| Crystal | Space group | Method | Unscreened plasma energy of free electrons [eV] | Least unscreened plasma energy over polarisations [eV] | Lowest plasmon [eV] | Plasmonic quality −ε1/ε2 at 633 nm | Sunlight absorbed by an opaque piece [%] | Daylight through a 10 nm film [%] |
|---|---|---|---|---|---|---|---|---|
| Au1 Y1 Zn3 | P2_1/m | r²SCAN | 4.66 | 4.39 | 12.25 | 0.46 | 33 | 21 |